First-principles data

Zr₂Ir₃Pt₃B₂ [P4mm] | MACE-MPA-0 (machine-learned potential) (remark: doubtful: it relaxed to a cell whose proportions differ from the given one's by over 8%) | unit cell volume (Z = 1) 150.3 Å³